DFT results

When orthorhombic La2PdCuSi4 (Amm2) is calculated with GGA-PBEsol, the conventional cell volume (16 atoms) is 300.9 Å³ and the volume per atom is 18.80 Å³.

When monoclinic RhNbO4 (P2/c) is calculated with HSE, the volume of the unit cell is 130.6 Å³ and the number of atoms in the cell is 12.

We ran r2SCAN+rVV10 on CsPbF3 (R3c) and found that its conventional cell volume (hexagonal axes) is 643.2 Å³ and its number of formula units Z is 6.

We ran B3LYP on tetragonal BaMoO4 and found that its unit cell volume is 418.3 Å³ and its number of atoms in the cell is 24.